First-principles data

silicon monotelluride [Cmc21], 300 K
functional: r2SCAN+rVV10
median group velocity v_g of the heat carriers in the most thermally resistive direction: 1.2 km s⁻¹
τ_median of heat carriers along the axis of smallest κ: 44 ps

ZnIrNiSr [R3m]
functional: DFT-r2SCAN
spectral width of the hyperbolic regime: 0.00 eV
mean imaginary part of the interband dielectric function from 800 to 2500 nm: 31

Mo6WTa2 [C2/m]
functional: DFT-r2SCAN
elastic stiffness constant C44: 126 GPa
elastic stiffness constant C55: 137 GPa
elastic stiffness constant C66: 124 GPa
elastic stiffness constant C15: -17.2 GPa
elastic stiffness constant C25: 26.3 GPa
elastic stiffness constant C35: -10.8 GPa

ordered CuSe0.5S1.5 [Pm]
functional: DFT-r2SCAN
bulk modulus B: 82 GPa

MnH6S4O16 [P21/c]
functional: r2SCAN+U+rVV10
μ_0M: 0.20 T

Hf3ZrO8 [P2]
functional: DFT-r2SCAN
net magnetic moment μ: 0.00 μ_B/atom

Al6Cd4PoO12 [I-43m]
functional: DFT-r2SCAN
splitting of the top two valence bands: 0.00 eV

KHC4O4F2 [Pbcm]
functional: r2SCAN+rVV10
elastic stiffness constant C11: 30.3 GPa
elastic stiffness constant C12: 22.7 GPa
elastic stiffness constant C13: 17.7 GPa
elastic stiffness constant C22: 32.6 GPa
elastic stiffness constant C23: 14.9 GPa
elastic stiffness constant C33: 46.9 GPa

PdZrMg [P31m], Pd_{Mg}^{0} defect, 27-atom supercell, referenced to the pure elements
functional: DFT-PBEsol
formation energy E_f: -0.84 eV

Bi2Pb3S6 [C2/m], 300 K
functional: r2SCAN+rVV10
median group velocity v_g of the heat carriers in the most thermally resistive direction: 0.78 km s⁻¹
τ_median of heat carriers along the axis of smallest κ: 9.4 ps

Rb6V2O7(O2) [P21]
functional: derived from HSE06, and from the study of self-trapping (r2SCAN, with the carrier's self-interaction removed), with any spin-orbit correction
calculated conduction band minimum relative to the small hole polaron level, with any spin-orbit correction to E_g: 2.44 eV

FePS [P21/c], N on S's site
functional: r2SCAN with HSE06 band edges
(2+/+) level relative to the valence band maximum: 0.48 eV
(2+/+) level's depth below the conduction band minimum: 0.71 eV
(+/0) level relative to the valence band maximum: 0.78 eV
(+/0) level's depth below the conduction band minimum: 0.41 eV
(0/-) level relative to the valence band maximum: 0.81 eV
(0/-) level's depth below the conduction band minimum: 0.38 eV